First-principles data

compound  symmetry  functional  remark  total magnetization per formula unit [Bohr magnetons]
tetragonal Cu2CdGeSe4  -  DFT (r2SCAN)  -  0.00
spinel CdAl2Se4  -  r2SCAN+rVV10  -  0.00
MnRh2Al  Fm-3m  LAK  other calculations of this phase find no net moment  4.53
orthorhombic Na4AuO  Cmcm  optB86b-vdW  -  0.00
rhombohedral NbTeSe  R3m  r2SCAN+D4  the magnetic order is undecided  0.85
orthorhombic K3PS4  Pnma  DFT (r2SCAN)  -  0.00
trigonal Ac2O3  P-3m1  r2SCAN+rVV10  -  0.00
trigonal KPd3Bi4  P-3m1  r2SCAN+rVV10  -  0.00